First-principles data

AgAl5Se8 (C2) | DFT-r2SCAN | elastic stiffness constant C46: 0.1 GPa
BaLuFe₄O₇ (P2₁, #4) | r2SCAN+U and HSE06 | elastic stiffness constant C44: 47.1 GPa | elastic stiffness constant C55: 32.7 GPa | elastic stiffness constant C66: 48.7 GPa | elastic stiffness constant C15: -6.5 GPa | elastic stiffness constant C25: -1.4 GPa | elastic stiffness constant C35: 2.4 GPa
Ba₃SnRuO₇ (I4mm, #107) | DFT-r2SCAN | elastic stiffness constant C11: 237 GPa | elastic stiffness constant C12: 67.2 GPa | elastic stiffness constant C13: 82.9 GPa | elastic stiffness constant C33: 214 GPa | elastic stiffness constant C44: 53.7 GPa | elastic stiffness constant C66: 76.0 GPa
Sr6Ga2N (P21/c) | DFT-r2SCAN | elastic stiffness constant C46: -0.2 GPa
MgFeF₄ (Cmmm, #65) | r2SCAN+U | elastic stiffness constant C44: 52.0 GPa | elastic stiffness constant C55: 25.4 GPa | elastic stiffness constant C66: 16.2 GPa
HfCoIr (Imma, #74) | DFT-r2SCAN | elastic stiffness constant C44: 86.2 GPa | elastic stiffness constant C55: 135 GPa | elastic stiffness constant C66: 71.4 GPa
Ca₅In₂P₆ (Pbam, #55) | DFT-r2SCAN | elastic stiffness constant C44: 34.9 GPa | elastic stiffness constant C55: 27.7 GPa | elastic stiffness constant C66: 40.8 GPa
Sc₂IrPtIn₄ (Amm2, #38) | DFT-r2SCAN | elastic stiffness constant C44: 37.6 GPa | elastic stiffness constant C55: 50.2 GPa | elastic stiffness constant C66: 72.4 GPa
copper selenophosphate (Cu₃PSe₄) (Pmn2₁, #31) | DFT-r2SCAN | elastic stiffness constant C11: 111 GPa | elastic stiffness constant C12: 55.4 GPa | elastic stiffness constant C13: 40.5 GPa | elastic stiffness constant C22: 114 GPa | elastic stiffness constant C23: 43.1 GPa | elastic stiffness constant C33: 146 GPa
Sc₆NiGe₂ (P6̄2m, #189) | DFT-r2SCAN | elastic stiffness constant C11: 137 GPa | elastic stiffness constant C12: 56.0 GPa | elastic stiffness constant C13: 74.0 GPa | elastic stiffness constant C33: 89.6 GPa | elastic stiffness constant C44: 59.5 GPa
Ni₂₀Ga₃B₆ (Fm3̄m, #225) | DFT-r2SCAN | elastic stiffness constant C11: 349 GPa | elastic stiffness constant C12: 182 GPa | elastic stiffness constant C44: 93.1 GPa
HfZr3N4 (R-3m) | DFT-r2SCAN | elastic stiffness constant C11: 471 GPa | elastic stiffness constant C12: 149 GPa | elastic stiffness constant C13: 183 GPa | elastic stiffness constant C33: 432 GPa | elastic stiffness constant C44: 194 GPa | elastic stiffness constant C14: -47.0 GPa